Calculated properties

At the r2SCAN meta-GGA level, La2Rh2Cd [P4/mbm] shows a net moment of 0.00 μB/formula unit.